DFT results

formula, space group, functional, remark, result
TaNb2HfN4, Pmm2, r2SCAN+SOC, -, cell volume (Z = 1) 88.53 Å³; volume per atom 11.07 Å³
spinel Y₂CdSe₄, "Fd3̄m, no. 227", DFT-HSE06, -, cell volume V 1616 Å³; number of formula units Z 8
CoSn2, I4/mcm, vdW-DF2, -, volume of the unit cell 250.8 Å³; number of atoms in the cell 12
YBi₂O₄I, "P4/mmm, no. 123", r2SCAN+rVV10, -, conventional cell volume (Z = 1) 145.4 Å³; volume per atom 18.17 Å³
MgLaIrSi₂, "I4̄m2, no. 119", DFT-PBEsol, -, unit cell volume (Z = 2) 182.7 Å³
Al₂CN, "R3̄m, no. 166", DFT-r2SCAN, -, "unit cell volume (hexagonal axes, 24 atoms) 246.7 Å³"
LuZnGa2, P4/mmm, SevenNet-0 (machine-learned potential), -, conventional cell volume (Z = 1) 74.10 Å³; volume per atom 18.53 Å³
ZrNb₂WS₈, "P3m1, no. 156", HSE06+D3(BJ), -, volume of the conventional unit cell 222.2 Å³; number of atoms in the cell 12; volume per atom 18.52 Å³
Si₃CSn₂, "P3m1, no. 156", DFT (LDA), -, unit cell volume (6 atoms) 119.8 Å³
Ag₂GeS₃, "Cc, no. 9", DFT-r2SCAN, -, volume of the unit cell (Z = 4) 533.5 Å³; volume per atom 22.23 Å³
Ca₂Pd₉B₅, "P3m1, no. 156", DFT-r2SCAN, -, unit cell volume (16 atoms) 240.3 Å³
Ba₃FeNb₂O₉, "C2/m, no. 12", r2SCAN+U, -, unit-cell volume 416.4 Å³; number of formula units Z 2
CaAlSiN₃, "Cc, no. 9", DFT-r2SCAN, -, unit cell volume 280.3 Å³; number of formula units Z 4
CuAu-ordered AlGaN₂, "P4̄m2, no. 115", PET-OMAD-S (machine-learned potential), -, unit cell volume 43.71 Å³; number of formula units Z 1
CsCu3S3, Pm-3n, DFT-r2SCAN, -, cell volume (Z = 2) 277.2 Å³; volume per atom 19.80 Å³
MgMn2O3, Immm, DFT-HSE06, not the ground state, unit cell volume 125.7 Å³; number of atoms in the cell 12; volume per atom 10.47 Å³